formula & space group & system & theory & remark & result \\
\hline
BaTiNb$_2$O$_8$ & P$\bar{3}$m1 & +1.5% uniaxial strain along [11-20] & HSE06 & - & calculated band gap 4.52 eV \\
Sc$_2$HfGe$_2$ & P4/mbm & (1 0 0) facet, 14.2 Å film & MVS & - & work function 3.73 eV \\
BeHgCdTe$_3$ & Imm2 & - & GAM & - & lowest optical phonon at the zone centre (negative if imaginary) 24.07 cm⁻¹ \\
calcium pyrotantalate & P2$_1$ & - & r2SCAN shifted to the HSE06 gap & - & refractive index at 589 nm (at 3° from c) 2.03; refractive index at 589 nm (nearly perpendicular to the bc plane) 2.03; refractive index at 589 nm (along b) 2.09 \\
Ti$_2$Si$_2$O$_7$ & C2/m & - & hybrid HSE06, at 300 K with vibrations & - & volume at 300 K with vibrations by HSE06 11.09 Å³ per atom \\
Y$_3$Zn$_2$Al$_9$ & Immm & - & r²SCAN & - & volume 18.9 Å³ per atom \\
Sr$_2$CdBi$_2$ & Cmc2$_1$ & on the lattice of Sr2MgBi2 & GGA-PBEsol & without LO-TO splitting & highest zone-center phonon frequency 142 cm⁻¹ \\
Ni$_2$Al & Pnma & - & r²SCAN & - & states at the Fermi level per eV per atom of its element (Ni 3d) 0.70; states at the Fermi level per eV per atom of its element (Al 3p) 0.27 \\